Computed values

We ran r2SCAN on monoclinic La3Ru2Sn3 (C2/m, monoclinic) and found that its elastic constant (C44) is 33.9 GPa, its elastic constant (C55) is 16.4 GPa, its elastic constant (C66) is 47.9 GPa, its elastic constant (C15) is 8.0 GPa, its elastic constant (C25) is -1.5 GPa and its elastic constant (C35) is -1.0 GPa.